DFT results

Q: What does r2SCAN give for MnPd12Sn3 (P4/mmm)?
A: The resistivity × MFP, worst axis is 28.2 ×10⁻¹⁶ Ω m² and the transport spin polarization P_t is 12 %.

Q: What does r2SCAN+rVV10 give for K2MgSe4Zn2 (C2/m)?
A: The high-frequency edge of the phonon DOS is 301 cm-1, the highest LO phonon frequency at Γ is 299 cm-1, the arithmetic mean of the phonon frequencies is 136 cm-1, the equivalent Debye temperature for the first phonon frequency moment is 261 K, the max. phononic bandgap width is 0 cm-1 and the zero-point vibrational energy (ZPVE) is 25.3 meV/atom.

Q: What does r2SCAN shifted to the HSE06 gap give for Na2MgHf2S6 (C2/m)?
A: The absorption threshold for vertical transitions at α = 1 μm⁻¹ is 3.41 eV, the calculated E_onset − E_g is 0.75 eV, the absorption threshold for vertical transitions at α = 10 μm⁻¹ is 3.58 eV, the direct absorption coefficient at 589 nm is 0.00 per μm and the ideal PCE at 0.5 μm absorber thickness (direct transitions only) is 1.5 %.

Task: estimate the HSE06 + SOC result for electrons as charge carriers in O4SiSr2 (Fddd).
Answer: (PF/τ)_max (300 K) 2.7 ×10¹⁰ W/(m K² s), (PF/τ)_max (600 K) 7.6 ×10¹⁰ W/(m K² s) and (PF/τ)_max (900 K) 14 ×10¹⁰ W/(m K² s)

Task: estimate the r2SCAN+U result for K2Fe(TeO4)2·2H2O (P-1).
Answer: energy above hull (E_hull) 98 meV/atom, calculated density 3.54 g/cm^3 and ΔH_f (incl. SOC) -1.319 eV per atom

Q: What does PET-OMat-S (machine-learned potential) give for Sc2GaP (Cmcm)?
A: The lowest zone-centre optic mode frequency (negative when imaginary) is 77.36 cm-1.

Task: estimate the r2SCAN+rVV10 result for H2PoCl6 (C2/c).
Answer: energy above hull (E_hull) 7 meV/atom, cohesion energy 2.45 eV per atom, calculated density 3.19 g/cm^3 and ΔH_f (incl. SOC) -0.724 eV per atom

Q: What does r2SCAN+rVV10 give for Ba2Mg2P3 (C2/m) (for T = 300 K)?
A: The κ_lat is 3.1 W m-1 K-1, the monoisotopic lattice thermal conductivity is 3.1 W m-1 K-1, the κ_L at 100 nm grain size is 1.9 W m-1 K-1, the thermal diffusivity of the lattice is 2.1 mm²/s, the isochoric heat capacity Cv is 1.45 MJ/(m³ K) and the mode-heat-capacity-weighted average anharmonic linewidth as a percentage of frequency is 1.9.

Task: estimate the r2SCAN+rVV10 result for GaLa5Te8 (I-4).
Answer: effective mass of electrons 0.66 m_0

Q: What does r2SCAN give for Hf3PdS6 (R-3)?
A: The incompressibility is 61 GPa.

Q: What does r2SCAN give for NiSb2Sm (P4/nmm)?
A: The imaginary part of the interband dielectric function at 3 eV is 10 and the imaginary part of the interband dielectric function at 5 eV is 9.1.

Q: What does PET-OMAD-S (machine-learned potential) give for NaSr2LaS4 (P2/m)?
A: The mean atomic volume is 26 Å3/atom.

Q: What does r2SCAN give for Sc5GaGe2 (I4/mcm)?
A: The number of electrons per f.u. not assigned to any atom is 0.23.

Q: What does r2SCAN give for Sc substituting for Hf in CaHf2Ir2 (I4/mmm) (1 in 10)?
A: The density of electronic states g(E) within roughly 0.4 eV on either side of the Fermi level is 0.572 states/eV per atom.

Q: What does optB88-vdW give for ordered Mg0.25Hg0.5Zn0.25Te (P3m1) (+1.12% shear deformation between [11-20] and [0001])?
A: The calculated lowest direct band-gap energy E_dir is 0.190 eV.

Q: What does r2SCAN give for Al4Au3InSr2 (P-4m2)?
A: The resistivity × MFP, worst axis is 30.6 ×10⁻¹⁶ Ω m².

Q: What does r2SCAN give for CuInGeS4 (I-4)?
A: The sulfur electric field gradient (V_zz) is -13.1 ×10²¹ V/m², the EFG asymmetry (S) is 0.82, the magnitude of the S quadrupole coupling constant is 21.9 MHz and the highest nuclear quadrupole resonance frequency of sulfur is 12.1 MHz.

Q: What does HSE06 give for AlBiS3 (P21/c)?
A: The ion-clamped dielectric constant is 7.18, the index of refraction (n) is 2.68, the refractive index anisotropy (Δn) is 0.267, the optical reflectivity at photon energies below E_g is 0.208 and the electronic polarizability is 19.0 Å³ per formula unit.

Task: estimate the HSE06 result for Se incorporated on the N sublattice (Se_{N}) in beta-N4Si3 (Wyckoff 2c, x = 1/3, y = 2/3, z = 0.25).
Answer: transition level (+1/−1) above E_v 3.76 eV and transition level (+1/−1) below E_c 2.01 eV

Task: estimate the r2SCAN result for Mn2SnZr2 (Cmmm).
Answer: d ln μ/d ln V of the magnetic moment μ 0.98 and K 90.1 GPa

Q: What does r2SCAN with HSE06 band edges give for c-BN(110) covered by VNi2Ga (remark: this method failed its lab check)?
A: The barrier height Φ_Bn is 2.71 eV and the barrier height Φ_Bp is 3.07 eV.

Task: estimate the r2SCAN result for ordered Cs0.5K0.5Br (R-3m).
Answer: formation energy from the elements -2.1 eV per atom

Q: What does r2SCAN + SOC give for electrons as charge carriers in B2F8Sr (P-3m1)?
A: The Seebeck coefficient (1e+18 cm⁻³ doping, 600 K) is -543 μV K⁻¹, the Seebeck coefficient (1e+19 cm⁻³ doping, 600 K) is -346 μV K⁻¹, the Seebeck coefficient (1e+20 cm⁻³ doping, 600 K) is -163 μV K⁻¹ and the Seebeck coefficient (1e+21 cm⁻³ doping, 600 K) is -48 μV K⁻¹.

Task: estimate the r2SCAN result for ordered Ba0.5Sr0.5IrN (P-4m2).
Answer: elastic constant C11 360 GPa, elastic constant C12 43.5 GPa, elastic constant C13 51.9 GPa, elastic constant C33 134 GPa, elastic constant C44 32.4 GPa and elastic constant C66 25.9 GPa

Q: What does r2SCAN+rVV10 shifted to the HSE06 gap give for C32H22F2N6NiS4 (P-1)?
A: The calculated E_onset − E_g is 0.03 eV, the absorption threshold for vertical transitions at α = 10 μm⁻¹ is 2.91 eV, the direct absorption coefficient at 589 nm is 0.00 per μm and the ideal PCE at 0.5 μm absorber thickness (direct transitions only) is 7.1 %.

Q: What does r2SCAN+D3(BJ) give for B2KO6Ta (R-3)?
A: The effective mass of electrons is 1.05 m_0.

Q: What does LDA give for InLaO3 (P63/mmc) (uniaxial [11-20] strain of -3%, laterally clamped)?
A: The energy relative to the unstrained structure is 10.40 meV/atom and the uniaxial stress (tension positive) is -7.155 GPa.

Q: What does PBE0 give for the vacancy–S complex (V_{N}–S_{N}) in c-BN (remark: S_N–v_N can rearrange into a lower defect; v_N can rearrange into a lower defect)?
A: The association energy for (S_{N}-V_{N})[+2] from S_{N}[+1] + V_{N}[+1] (positive means attraction) is -0.21 eV and the association energy for (S_{N}-V_{N})[+1] from S_{N}[+1] + V_{N}[0] (positive means attraction) is 1.15 eV.

Q: What does r2SCAN+rVV10 give for orthorhombic WTe2(001) grown on cubic CdSe(110) (remark: this method failed a lab check: work of separation)?
A: The ideal work of separation (W_sep) is 0.231 J m⁻².

Task: estimate the r2SCAN with HSE06 band edges result for vanadium incorporated on the Mg sublattice in Mg3S2Se (Immm) (on the 4i (0, 0, 0.33) site).
Answer: ZPL energy for electron capture by the +1 charge state 2.11 eV, d_FC (electron capture, initial charge state +1) 0.47 eV, mean energy of the phonons coupled to electron capture by a center of charge +1 36 meV, lower bound on the Huang–Rhys factor S for electron capture in charge state +1 12.9, classical electron capture barrier for charge state +1 1.42 eV and vertical emission energy for radiative electron capture by the +1 state 1.64 eV

Q: What does r2SCAN give for Pt2Ta (Cmcm)?
A: The incompressibility is 265 GPa.

Q: What does r2SCAN give for K2Pb2O3 (I213) (remark: signs depend on the cell's orientation)?
A: The ionic contribution to the electro-optic coefficient r41 is 0.36 pm/V.